Simulation summary

crystal; space group; functional; cell volume V [Å³]; number of atoms in the cell; volume per atom [Å³]
Ga3AlAs4; P3m1; PBE+D3(BJ); 184.6; 8; 23.08